| Compound | Symmetry | System | Theory | Remark | Result |
|---|---|---|---|---|---|
| AlRhO$_{3}$ | R$\bar{3}$ | spin-unpolarized | r2SCAN+U | - | theoretical direct band gap 1.90 eV |
| BaSr$_{2}$F$_{6}$ | I4/mmm | vacant Ba site | r2SCAN with HSE06 band edges | further charges may be stable | trap level E$_{t}$ − E$_{v}$ (-/2-) 3.19 eV; trap depth E$_{c}$ − E$_{t}$ (-/2-) 5.47 eV |
| CuPt$_{4}$ | I4/m | - | MACE-MPA-0 (machine-learned potential) | - | Hill-averaged shear modulus G$_{H}$ 63.52 GPa; isotropic Young's modulus in the Voigt–Reuss–Hill (VRH) scheme 174.3 GPa; C$_{11}$ 297.8 GPa; C$_{12}$ 186.3 GPa; C$_{13}$ 199.1 GPa; C$_{33}$ 279.3 GPa |
| Cs$_{2}$PbZn$_{2}$S$_{4}$ | C2/m | - | HSE06 hybrid DFT | - | theoretical E$_{g}$ 2.33 eV |
| CoCu$_{2}$Al$_{3}$ | P4/mmm | - | r2SCAN meta-GGA | - | N(E$_{F}$) 0.17 per eV per atom |
| LaCuPI | R$\bar{3}$m | - | r2SCAN+rVV10 | - | exfoliation energy normalised by in-plane area 15.0 meV Å⁻²; E$_{exf}$ 28 meV/atom; E$_{exf}$ (lower-energy stacking) 15.3 meV Å⁻² |
| anatase titanium dioxide | - | complex formed by a Nb substitutional on Ti and a vacant O site | HSE06 hybrid DFT | shallow levels aren't counted | sole stable charge state q 3 e |
| Na$_{2}$SrCeBr$_{8}$ | P2/m | - | r2SCAN + spin-orbit coupling | - | magnitude of the valence-band spin splitting 0.00 meV; VB spin-splitting coefficient α 0.00 eV Å; conduction-band spin splitting Δ$_{c}$ 0.00 meV; conduction-band spin-splitting constant α 0.00 eV Å |
| copper selenophosphate | I$\bar{4}$2m | - | optPBE-vdW | - | Hill-averaged shear modulus G$_{H}$ 24.08 GPa; isotropic Young's modulus in the Voigt–Reuss–Hill (VRH) scheme 63.74 GPa; C$_{11}$ 81.11 GPa; C$_{12}$ 48.49 GPa; C$_{13}$ 51.28 GPa; C$_{33}$ 77.60 GPa |
| La$_{3}$PtZn$_{3}$ | Imm2 | - | r2SCAN meta-GGA | - | N(E$_{F}$) 0.89 per eV per atom |
| EuGdCuS$_{3}$ | Cmcm | - | r2SCAN meta-GGA | - | volume per atom 21.6 A^3/atom |
| La$_{4}$Pd$_{12}$Ge | Im$\bar{3}$m | - | r2SCAN meta-GGA | - | modulus of elasticity in shear 24.2 GPa; Young's modulus 68.1 GPa; Poisson coefficient 0.41; mass density 9.93 g/cm3; bulk modulus 123 GPa; universal elastic anisotropy index 0.25 |
| K$_{6}$InP$_{3}$ | P1 | - | r2SCAN+rVV10 | - | mean atoms-in-molecules (AIM) basin volume for K 24.1 Å^3; mean atoms-in-molecules (AIM) basin volume for In 29.1 Å^3; mean atoms-in-molecules (AIM) basin volume for P 48.3 Å^3 |
| AuSn2As | R-3m | - | r2SCAN meta-GGA | - | bulk modulus B$_{0}$ 73 GPa |
| Sr$_{2}$Cu$_{4}$InSn$_{3}$ | P$\bar{4}$m2 | - | r2SCAN meta-GGA | - | ε$_{1}$ at 633 nm -7.4; imaginary part of the dielectric function at 633 nm 13 |
| Sr$_{3}$InP$_{3}$ | Pnma | - | r2SCAN+rVV10 shifted to the HSE06 gap | - | long-wavelength index of refraction 2.82; ε$_{inf}$ 7.93; refractive index at 589 nm 3.26; static electronic birefringence 0.024; refractive-index anisotropy at 589 nm 0.038; photon energy hν at the 1 per micron onset of direct absorption 1.71 eV |